Crystal & Symmetry & System & Functional & Remark & Result \\
\hline
K2CaIBr3 & Cm & - & r2SCAN & - & lowest zone-center optical phonon frequency (negative if imaginary) 41.45 1/cm; relative permittivity ε$_r$ (electronic contribution, averaged over directions) 2.887; n$_{avg}$ (long-wavelength limit, mean over directions) 1.699 \\
Ba2Yb(BO3)2Cl & P21/m & - & r2SCAN & - & magnetic moment per atom 0.1 μ_B/atom \\
MnFeRu4Ga2 & P4/mmm & - & r2SCAN & - & magnetic moment per atom 0.0 μ_B/atom \\
barium tetragermanate & P321 & - & r2SCAN & signs depend on the cell's orientation & r$_{11}$^el 0.11 pm/V; r$_{41}$^el 0.00 pm/V \\
B$_9$Rb$_4$S$_9$ & P$\bar{1}$ & - & r2SCAN & - & mean Bader effective charge Q$_B$ of Rb 0.85 e; mean Bader effective charge Q$_B$ of B 0.89 e; mean Bader effective charge Q$_B$ of S -1.27 e \\
hexagonal Ti(10$\bar{1}$1)/orthorhombic Zn$_2$SnO$_4$(101) [spinel (111)] & - & - & r²SCAN+rVV10 & - & shortest distance across the interface 1.86 Å; interface dipole barrier 0.78 eV \\
CdEuPt & Pnma & - & r2SCAN & - & ρ × λ (worst axis) 23.6 ×10⁻¹⁶ Ω m²; current spin polarization -28 % \\
AlIr$_5$Sc$_2$Si$_2$ & P4/mbm & - & r2SCAN & - & DOS at the Fermi level 0.28 per eV per atom \\
Cd$_4$S$_2$SeTe & Amm2 & - & LDA & - & cell volume per atom 27 A^3/atom \\
BeCd$_3$Se$_4$ & R3m & - & r2SCAN & - & formation energy from the elements -0.7 eV per atom \\
AgMg2InTe4 & I-42m & In vacancy, in the growth that favours it most & r²SCAN+rVV10 with HSE06 band edges & - & E$_{form}$ at the VBM (q = +3) 1.93 eV; E$_{form}$ at the VBM (q = +2) 1.84 eV; E$_{form}$ at the VBM (q = 0) 2.43 eV; E$_{form}$ at the VBM (q = -1) 3.35 eV; E$_{form}$ at the VBM (q = -2) 4.44 eV; E$_{form}$ at the VBM (q = -3) 6.17 eV \\
trisilver phosphate & Pmn2$_1$ & - & r2SCAN & - & mean Ag Bader volume 18.3 Å³; mean P Bader volume 2.9 Å³; mean O Bader volume 13.2 Å³ \\
Cl$_4$FTa & I$\bar{4}$ & - & r²SCAN+rVV10 & - & electron effective mass m* 4.00 m0 \\
NiRhIr2 & Pmm2 & - & r2SCAN & - & nearest-neighbour bond length d(Rh–Ir) 2.58 Å; nearest-neighbour bond length d(Ni–Ir) 2.62 Å \\
ZnSn2As3 & Cc & - & r²SCAN+rVV10 & - & band center ε_4s − E$_F$ of occupied As states -11.80 eV; arsenic 4p occupation number per atom 3.8; band center ε_4p − E$_F$ of occupied As states -3.90 eV \\
Au$_3$Mg$_2$Zn & P4/mmm & - & r2SCAN & - & B$_0$ 104 GPa \\
amorphous Sb24Ge6Se70 & - & - & r²SCAN+rVV10 & a learned potential made the glass; this method failed its lab check; its conductivities tend to be low & Allen–Feldman thermal conductivity κ$_{AF}$ at 300 K 0.147 W/m·K; thermal diffusivity coefficient at 300 K 0.113 mm²/s \\
Pd$_4$Sr$_3$Zn$_4$ & Immm & - & r2SCAN & - & DOS at the Fermi level 0.38 per eV per atom \\
Al$_7$Hf$_6$ & R$\bar{3}$m & - & r2SCAN & - & B$_0$ 125 GPa \\
BaLi$_4$Sb$_2$ & R$\bar{3}$m & +2.25% shear strain between [0001] and [11-20] & PBEsol & - & median energy of optical excitations 2.971 eV; elastic strain energy 0.683 meV atom⁻¹; shear stress component 0.411 GPa \\
CaLa2ZrO6 & R-3 & - & MACE-MPA-0 (machine-learned potential) & - & lowest zone-center optical phonon frequency (negative if imaginary) 92.74 1/cm \\
CdGe$_2$Sb$_4$Zn & I$\bar{4}$ & - & PBEsol & - & cell volume per atom 30 A^3/atom \\
B$_2$N$_2$Se & P2 & - & diffusion Monte Carlo on cohesion (with LDA's fixed nodes) & - & DMC cohesive energy 5.97 eV per atom \\
FeMg$_6$O$_8$V & Cmmm & - & r²SCAN+U & - & E above hull 64 meV atom⁻¹; density 4.13 g/cm³ \\